Computed values

Formula  Space group  Method  Result
orthorhombic La₂ZrS₅  Pbam  r²SCAN  volume of the unit cell 367.4 Å³; number of formula units Z 2; volume per atom 22.96 Å³
rhombohedral Ru  R3̄m  r²SCAN  volume of the unit cell (hexagonal axes, 9 atoms) 121.7 Å³